CaMo (space group P2_1/m); r²SCAN; unit-cell volume (48 atoms) 1403 Å³
barium trisulfide (BaS3) (space group C2/m); mBEEF; cell volume V (Z = 2) 204.6 Å³